Simulation summary

We ran HSE06 on Mg2CdSnS4 (R3m) and found that its cell volume V (hexagonal axes, Z = 3) is 480.8 Å³ and its volume per atom is 20.03 Å³.
We ran CHGNet 0.3.0 (machine-learned potential) on Mg3CdF8 (Pm-3m) and found that its cell volume V is 136.8 Å³ and its number of formula units Z is 1.
We ran r²SCAN+U on MgNi2O4 (Cm) and found that its cell volume V (84 atoms) is 833.3 Å³.
We ran r²SCAN+D3(BJ) on Hf3S3Se2Te (R3) and found that its cell volume V (hexagonal axes, Z = 3) is 673.5 Å³.
When CuHfP2 (P4/nmm) is calculated with LDA, the cell volume V is 112.8 Å³ and the number of atoms in the cell is 8.
We ran PET-MAD-S 1.6 (machine-learned potential) on VSiC2 (P3m1) and found that its cell volume V is 87.36 Å³ and its number of formula units Z is 2.
We ran r2SCAN on Na2ZnSiS4 (I-4) and found that its cell volume V is 352.5 Å³ and its number of formula units Z is 2.
We ran r²SCAN-L on VTaC2 (R-3m) and found that its cell volume V (hexagonal axes) is 122.0 Å³ and its number of atoms in the cell is 12.
We ran r²SCAN+rVV10 on ordered CaSe0.5S0.5 (R3m) and found that its cell volume V (hexagonal axes, 36 atoms) is 877.7 Å³.
We ran r2SCAN on Zn2CdO3 (Cmc21) and found that its cell volume V is 314.4 Å³, its number of formula units Z is 4 and its volume per atom is 13.10 Å³.
We ran r2SCAN on Ra2Mg16Ga (R3m) and found that its cell volume V (hexagonal axes) is 1521 Å³ and its number of formula units Z is 3.
We ran r2SCAN on Co2SiB2 (Immm) and found that its cell volume V is 182.8 Å³ and its number of atoms in the cell is 20.
We ran r²SCAN+rVV10 on TcRhSb2 (Pmn21) and found that its cell volume V (Z = 2) is 147.8 Å³.
When GaAl2N3 (Cm) is calculated with r2SCAN, the cell volume V is 257.5 Å³ and the number of formula units Z is 4.
When SiC7 (P-43m) is calculated with r²SCAN+rVV10, the cell volume V (Z = 1) is 54.71 Å³ and the volume per atom is 6.839 Å³.
When Ba3Fe2SnO9 (P-3m1) is calculated with HSE06, the cell volume V is 192.9 Å³, the number of atoms in the cell is 15 and the volume per atom is 12.86 Å³.
When LiCo2GaO4 (C2/m) is calculated with PBEsol, the cell volume V (Z = 2) is 150.6 Å³.
We ran LDA on KTlCu2Br4 (I222) and found that its cell volume V is 436.5 Å³, its number of atoms in the cell is 16 and its volume per atom is 27.28 Å³.
When BaSr2Co3O6 (C2) is calculated with PET-OMat-S (machine-learned potential), the cell volume V (24 atoms) is 391.6 Å³.
We ran SG4 on TiRuPtSn (Imm2) and found that its cell volume V (8 atoms) is 124.9 Å³.
We ran LDA on MgZrNi2 (P4/mmm) and found that its cell volume V (Z = 1) is 59.15 Å³.
We ran r²SCAN+U on RbNp2F11 (Ibam) and found that its cell volume V is 1179 Å³ and its number of atoms in the cell is 56.
When CuIn3 (P21/m) is calculated with r2SCAN, the cell volume V (8 atoms) is 172.5 Å³.
We ran HSE12s on NbInSn (Cmcm) and found that its cell volume V (12 atoms) is 246.1 Å³.